First-principles data

ZnPt5Y4 (space group C2/m) / r2SCAN / ħω_p (intraband, unscreened): 3.43 eV / minimum unscreened plasma energy over polarizations: 2.66 eV / energy of the lowest-lying plasmon: 12.81 eV / LSPR quality factor −ε′/ε″ (λ = 633 nm): 0.05 / solar absorptance α_s (opaque): 42 % / visible transmittance T_vis at a film thickness of 10 nm: 30 %